GeSi7O16 (P3121, #152); DFT-HSE06; unit cell volume 947.5 Å³; number of formula units Z 3; volume per atom 13.16 Å³
BeInAlSe2S2 (C2, #5); MACE-MPA-0 (machine-learned potential); unit cell volume (14 atoms) 325.2 Å³
NaLi2Ba3F9 (P63/mmc, #194); DFT-r2SCAN; unit cell volume (Z = 2) 399.3 Å³
GaFe3O6 (R3); DFT-PBEsol; unit cell volume (hexagonal axes, Z = 3) 274.9 Å³
SrRuIrAs2 (I-4m2, #119); DFT-r2SCAN; unit cell volume 201.8 Å³; number of formula units Z 2
HfCr4Al3 (P4/mmm, #123); DFT-r2SCAN; unit cell volume 119.1 Å³; number of atoms in the cell 8
RaCaSe2 (R-3m, #166); DFT-r2SCAN; unit cell volume (hexagonal axes) 392.0 Å³; number of formula units Z 3; volume per atom 32.66 Å³
TiSnSe4 (Cmmm, #65); DFT (LDA); unit cell volume 292.1 Å³; number of atoms in the cell 12; volume per atom 24.34 Å³
Mg5Po3Te2 (Cmc21, #36); r2SCAN+rVV10; unit cell volume (40 atoms) 1423 Å³
CoPS3 (C2/m, #12); r2SCANh; unit cell volume (Z = 4) 402.6 Å³
PdAg4Au7 (P3m1); DFT-r2SCAN; unit cell volume (12 atoms) 206.4 Å³
La2O2(SO4) (C2/c); PBE0; unit cell volume (36 atoms) 495.0 Å³
TaRhCo4 (F-43m, #216); optB86b-vdW; unit cell volume (24 atoms) 289.8 Å³; volume per atom 12.07 Å³
CdZn3SSe3 (R3m); SevenNet-l3i5 (machine-learned potential); unit cell volume (hexagonal axes) 581.7 Å³; number of formula units Z 3; volume per atom 24.24 Å³
InSbS (Cm, #8); r2SCAN+D3(BJ); unit cell volume (12 atoms) 333.2 Å³
ordered HgS0.25Se0.25Te0.5 (I-4, #82); N12; unit cell volume 500.9 Å³; number of atoms in the cell 16
Ti5MoRh4 (P4/mmm, #123); DFT-PBEsol; unit cell volume (Z = 1) 146.2 Å³
Sr5Sn2Sb6 (Pbam, #55); r2SCAN+rVV10; unit cell volume (Z = 2) 891.8 Å³
CsAuH3 (I4/mmm, #139); DFT-r2SCAN; unit cell volume (20 atoms) 374.1 Å³
BaBi2 (I41/amd); DFT-PBEsol; unit cell volume 421.3 Å³; number of atoms in the cell 12; volume per atom 35.10 Å³
PbCl2 (Fm-3m); DFT-PBEsol; unit cell volume (Z = 4) 331.8 Å³
RbVSe2 (I-4m2, #119); DFT-r2SCAN; unit cell volume 228.6 Å³; number of atoms in the cell 8
Na5Al3F14 (P4/mnc); optB86b-vdW; unit cell volume (Z = 2) 514.4 Å³; volume per atom 11.69 Å³
Co2GaAl (P4/mmm); DFT-PBEsol; unit cell volume 45.37 Å³; number of formula units Z 1; volume per atom 11.34 Å³
quaternary Heusler MnCoRhSn; DFT-r2SCAN; unit cell volume (Z = 4) 231.0 Å³; volume per atom 14.44 Å³
ordered W0.6Mo0.4Si2 (Fmmm, #69); DFT-PBEsol; unit cell volume (60 atoms) 800.7 Å³
Sc (Im-3m, #229); MACE-MPA-0 (machine-learned potential); unit cell volume (2 atoms) 49.10 Å³
La2ScAlO6 (P4/mmm, #123); DFT-PBE; unit cell volume 122.5 Å³; number of atoms in the cell 10; volume per atom 12.25 Å³
Cs3Ca2PaTe6 (C2/m); r2SCAN+rVV10; unit cell volume 959.5 Å³; number of formula units Z 2
MgPdF6 (R-3, #148); PET-MAD-S 1.6+D3(BJ) (machine-learned potential); unit cell volume (hexagonal axes) 280.4 Å³; number of formula units Z 3; volume per atom 11.68 Å³
ScAg2Zn10 (Fmmm, #69); DFT-r2SCAN; unit cell volume (Z = 4) 808.6 Å³
KFeTiSe3 (P21/m, #11); DFT-r2SCAN; unit cell volume (12 atoms) 287.9 Å³; volume per atom 23.99 Å³